First-principles data

| crystal | symmetry | case | functional | remark | result | measured |
|---|---|---|---|---|---|---|
| film of Pnnm PtGe2(010) on P2_1/c MoO2(10-1) | - | - | r2SCAN+rVV10 | - | work of separation 1.23 J/m²; shortest distance across 1.82 Å; contact potential -0.00694 eV | - |
| Ta2Si on Si(111), with segregated Te | - | - | r2SCAN with HSE06 band edges | this method failed its lab check | electron barrier 0.36 eV; hole barrier 0.76 eV | - |
| Fe7As17 | #12 | (2 4 -1) surface plane | DFT (r2SCAN) | - | work function 4.98 eV | - |
| MnYB | #129 | - | r2SCAN+rVV10 | - | reflectance (450 nm) 37 %; reflectance (550 nm) 41 %; reflectance (633 nm) 46 %; reflectance (650 nm) 47 % | - |
| Cmme Pb2OClF(010) with a Fm-3m RbF(100) overlayer | - | - | r2SCAN+rVV10 with HSE06 band edges | - | valence offset (film less substrate) -0.797 eV; conduction offset (film less substrate) 3.61 eV | - |
| AuNaRbSb | #40 | - | DFT (r2SCAN) | - | lowest optical phonon at the zone centre (negative if imaginary) 34.33 cm⁻¹ | - |
| MgHfPd4Zn2 | P4/mmm | - | DFT (r2SCAN) | - | nearest neighbours (Mg–Pd) 2.70 Å; nearest neighbours (Pd–Zn) 2.70 Å; nearest neighbours (Hf–Pd) 2.73 Å | - |
| Y2Hf2N3 | C2/m | (001) surface, ending in Hf over N | DFT (r2SCAN) | - | outer atoms move out from slab middle (Hf) -0.11 Å | - |
| Au5AgPd2 | #55 | - | DFT (r2SCAN) | - | permittivity at 633 nm (ε1) -7.4; permittivity at 633 nm (ε2) 13 | - |
| TaZn2N3 | #36 | conduction-band electrons | r2SCAN with spin–orbit coupling | - | Seebeck coefficient at 600 K (doping 1e+18 per cm³) -577 μV/K; Seebeck coefficient at 600 K (doping 1e+19 per cm³) -380 μV/K; Seebeck coefficient at 600 K (doping 1e+20 per cm³) -196 μV/K; Seebeck coefficient at 600 K (doping 1e+21 per cm³) -90 μV/K | - |
| Sr5V3O12Br | P63/m | - | DFT (r2SCAN) | - | nearest neighbours (V–O) 1.70 Å; nearest neighbours (Sr–O) 2.43 Å; nearest neighbours (Sr–Br) 3.24 Å | - |
| Cd4MnSe5 | I-4 | - | r2SCAN+rVV10 | - | energy above hull 9 meV/atom; cohesive energy 2.99 eV/atom; density 5.40 g/cm³ | - |
| 8H-SiC | - | vanadium dopant on a Si site | the study of a defect in HSE06 (with r2SCAN's lattice and size correction) | - | defect's donor level by HSE06, below the conduction-band bottom 1.50 eV; defect's acceptor level by HSE06, above the valence-band top 2.05 eV; defect's deepest level by HSE06, from the nearer band edge 1.16 eV | - |
| alpha-GaAsO4 | - | Si dopant on a Ga site, in the growth environment that most promotes this defect | r2SCAN with HSE06 band edges | - | formation energy with Fermi level at valence band top (charge +1) -2.77 eV; formation energy with Fermi level at valence band top (charge -1) 6.43 eV | - |
| Pt2PdTeS4Se | #1 | - | DFT (r2SCAN) | doubtful: it includes the strain energy of another functional's geometry | formation energy -0.37 eV per atom | - |
| UTh3Sr3N8 | #166 | - | DFT (r2SCAN) | - | energy above hull 34 meV/atom; cohesive energy 6.00 eV/atom; density 7.75 g/cm³; formation energy with spin-orbit coupling -1.549 eV/atom | - |
| chalcopyrite GaCuTe2 | - | - | hybrid DFT (HSE06) | - | theoretical band gap 1.32 eV | band gap 1.24 eV (300 K, p-type) |
| Ag2MgGeS4 | #121 | - | DFT (LDA) | - | theoretical band gap 0.73 eV | - |
| defect chalcopyrite Ga2CoS4 | - | - | DFT (r2SCAN) | - | percent change of axes for 1 percent of volume (a) 0.36; percent change of axes for 1 percent of volume (c) 0.27 | - |
| film of Pm-3m PrHg(111) on P6_3mc BeO(0001)A | - | - | r2SCAN+rVV10 | this method failed a lab check: work of separation | work of separation 2.04 J/m² | - |
| K3SeO4H | #215 | - | MACE-MPA-0 (machine-learned potential) | - | longitudinal speed of sound in a polycrystal 3.783 km/s; transverse speed of sound in a polycrystal 2.231 km/s; elastic Debye temperature 269.5 K | - |
| CuTm3SiS7 | #173 | - | DFT (r2SCAN) | - | formation energy -1.74 eV per atom | - |
| monoclinic NbTmO4 | - | holes in the valence band | r2SCAN with spin–orbit coupling | - | Seebeck coefficient at 300 K (doping 1e+18 per cm³) 633 μV/K; Seebeck coefficient at 300 K (doping 1e+19 per cm³) 436 μV/K; Seebeck coefficient at 300 K (doping 1e+20 per cm³) 245 μV/K; Seebeck coefficient at 300 K (doping 1e+21 per cm³) 102 μV/K | - |
| AlInCu2S4 | #121 | Cr dopant on a Cu site, in the growth environment that most promotes this defect | r2SCAN with HSE06 band edges | - | formation energy with Fermi level in mid gap 1.21 eV | - |
| AgSb2TeSe3 | #166 | - | r2SCAN+rVV10 | - | absorption of a small sphere in water (400 to 700 nm) 6.6 μm²/μm³; absorption of a small sphere in water (700 to 1350 nm) 1.7 μm²/μm³ | - |
| Ag2BaS2 | #164 | (10-11) surface plane, Ag-terminated, with S beneath, from the bulk band edges | DFT (r2SCAN) | - | surface ionization energy 4.35 eV | - |
| Cs3B12H12Cl | #166 | - | DFT (r2SCAN) | - | strongest infrared line 2548 cm-1; strongest infrared line's intensity 1996 km/mol; total infrared intensity 5039 km/mol; highest polar longitudinal frequency 2597 cm-1 | - |
| monoclinic ZrO2 | - | Cl dopant on an O site neighboring a Sc dopant on a Zr site | DFT (r2SCAN) | the host may rearrange around Cl_O(+3) | binding energy (positive if they attract) (Cl_O(+3) + Sc_Zr(-1) → Cl_O–Sc_Zr(+2)) 1.35 eV | - |
| pabstite (SnBaSi3O9) | - | N dopant on an O site, Wyckoff position 6k (0.42, 0.28, 0.25) | r2SCAN with HSE06 band edges | further charges may be stable | zero phonon line (electron capture at charge 0) 3.13 eV; relaxation energy (electron capture at charge 0) 1.35 eV; mean phonon energy (electron capture at charge 0) 84 meV; classical barrier to nonradiative capture (electron capture at charge 0) 0.59 eV; emission peak if radiative (electron capture at charge 0) 1.78 eV; emission width at 300 K (electron capture at charge 0) 0.82 eV | - |
| NpCdTl2Cl8 | #10 | - | r2SCAN+rVV10 shifted to the HSE06 gap | - | theoretical onset above band gap 0.08 eV; onset of direct absorption at 10 per μm 4.25 eV; direct absorption at 589 nm 0.00 per μm; efficiency of an ideal solar cell 0.5 μm thick by direct absorption 6.7 % | - |
| AlB2-type CrB2 | #191 | - | PBEsol+DMFT at 600 K with a fixed double counting | - | magnetic ions' share of the states at the poorer edge of the gap by DMFT, taken as 0 if there is no gap or a wide band sets it 0.00 % | - |
| WMo2Fe | Cmmm | - | DFT (r2SCAN) | - | elastic constant (C11) 435 GPa; elastic constant (C12) 167 GPa; elastic constant (C13) 170 GPa; elastic constant (C22) 398 GPa; elastic constant (C23) 170 GPa; elastic constant (C33) 369 GPa | - |